Calculated properties

Crystal	Symmetry	Theory	Result
BaCuBSe3	#12	DFT (r2SCAN)	cell volume (24 atoms) 602.1 Å³; volume per atom 25.09 Å³
InGeBr3	#148	DFT-PBEsol	unit cell volume (hexagonal axes) 979.3 Å³; number of formula units Z 6
thallium samarium dysprosium sulfide (Tl2SmDyS4)	#10	r²SCAN+rVV10	volume of the conventional unit cell (Z = 1) 209.8 Å³
VSiB	Cmcm	DFT-PBEsol	volume of the unit cell 118.4 Å³; number of atoms in the cell 12
TiNbC2	P4/mmm	DFT (r2SCAN)	unit-cell volume 42.89 Å³; number of atoms in the cell 4; volume per atom 10.72 Å³
Cs2TiF2Br4	#12	PET-MAD-S 1.6 (machine-learned potential)	unit-cell volume 579.0 Å³; number of atoms in the cell 18
SiGe	#115	Tersoff (force field)	volume of the unit cell 170.2 Å³; number of formula units Z 4; volume per atom 21.27 Å³
In2Ga2As3Sb	#38	DFT (r2SCAN)	unit cell volume 434.0 Å³; number of formula units Z 2
Hf-Cu compound Hf3Cu5	#123	MACE-MPA-0 (machine-learned potential)	cell volume (8 atoms) 125.0 Å³
cesium cobalt hydride (Cs2CoH5)	#42	DFT (r2SCAN)	cell volume V 688.3 Å³; number of formula units Z 4
Co-Ru compound Co3Ru	#221	DFT-PBE	unit cell volume (Z = 1) 45.71 Å³
Tb-Pt-In compound TbPt2In	#194	PET-OMat-S (machine-learned potential)	unit cell volume 165.7 Å³; number of formula units Z 2; volume per atom 20.72 Å³
Ba2InO2N	#36	DFT (r2SCAN)	unit cell volume (24 atoms) 450.2 Å³; volume per atom 18.76 Å³
SnB2Te4	I422	DFT-PBEsol	cell volume 358.0 Å³; number of atoms in the cell 14
MoSiB	#63	DFT-PBE	volume of the conventional unit cell (Z = 4) 132.8 Å³; volume per atom 11.07 Å³
Mg3RhGa2	Immm	DFT-PBEsol	cell volume 213.0 Å³; number of formula units Z 2
lanthanum tin germanide (La3Sn4Ge2)	#12	HSEsol	volume of the conventional unit cell (Z = 2) 483.1 Å³; volume per atom 26.84 Å³
SrMnOS	Pmmm	PET-OMat-S (machine-learned potential)	cell volume 84.00 Å³; number of atoms in the cell 4
zirconium tin oxide (Zr2SnO5)	#29	hybrid DFT (HSE06)	cell volume V (Z = 4) 413.4 Å³; volume per atom 12.92 Å³
Mg-Zr-Pd compound MgZr2Pd3	#164	DFT (r2SCAN)	cell volume V 213.4 Å³; number of atoms in the cell 12; volume per atom 17.78 Å³
LaBi2O4Cl	#123	DFT-PBEsol	unit cell volume 139.4 Å³; number of atoms in the cell 8; volume per atom 17.42 Å³
lanthanum bismuth selenide (La6BiSe3)	#11	DFT (r2SCAN)	volume of the unit cell 670.8 Å³; number of atoms in the cell 20; volume per atom 33.54 Å³
RuO2	Pa-3	SevenNet-l3i5 (machine-learned potential)	unit cell volume (12 atoms) 117.6 Å³
strontium yttrium copper sulfide (SrYCuS3)	#62	r²SCAN+rVV10	cell volume V (Z = 4) 515.8 Å³; volume per atom 21.49 Å³